DFT (r2SCAN) gives an ErAs/Ge(110) Schottky junction an interface energy per unit area of 0.88 J/m².
DFT (r2SCAN) predicts that the (100) surface plane of Y₅Si₂Sb₂ (space group Cmce) has a workfunction of 4.14 eV.